r²SCAN gives LaAg$_{3}$F$_{12}$ in R3 a ΔE for F$_{2}$ release of 1.06 eV per molecule and a first-step weight loss due to F$_{2}$ release of 2.8 %.
r2SCAN+rVV10 gives PbAlF$_{7}$ in Cmme (remark: the crystal is unstable) a ΔE for F$_{2}$ release of 1.62 eV per molecule.
r²SCAN predicts that RbAgF$_{4}$ in I4/mcm has a ΔE for F$_{2}$ release of 2.38 eV per molecule and a first-step weight loss due to F$_{2}$ release of 7.1 %.
r2SCAN+U gives Cs$_{2}$RbCoF$_{6}$ in Fm$\bar{3}$m a ΔE for F$_{2}$ release of 5.13 eV per molecule and a first-step weight loss due to F$_{2}$ release of 3.6 %.